Calculated properties

| formula | space group | theory | result |
|---|---|---|---|
| tetragonal WNi | No. 123 | PBEsol | conventional cell volume (Z = 1) 25.91 Å³; volume per atom 12.96 Å³ |
| LaGaO | P4/nmm | MACE-MPA-0 (machine-learned potential) | unit-cell volume (Z = 2) 129.6 Å³ |
| trigonal Tl₂Sn₂Si₂O₇ | No. 164 | r2SCAN | unit cell volume (13 atoms) 217.2 Å³ |
| cubic LiH | No. 225 | MACE-MPA-0 (machine-learned potential) | unit-cell volume (8 atoms) 63.87 Å³ |
| monoclinic Zn₃InN₃ | No. 10 | r2SCAN | unit cell volume 180.6 Å³; number of atoms in the cell 14 |
| rhombohedral LaYO₂ | No. 166 | r2SCAN | unit cell volume (hexagonal axes) 251.2 Å³; number of formula units Z 3 |
| zinc-blende TiC | F-43m | r2SCAN | unit cell volume (Z = 4) 105.1 Å³; volume per atom 13.14 Å³ |
| La2RhIn8 | P4/mmm | PET-OMat-S (machine-learned potential) | unit cell volume 283.1 Å³; number of formula units Z 1; volume per atom 25.74 Å³ |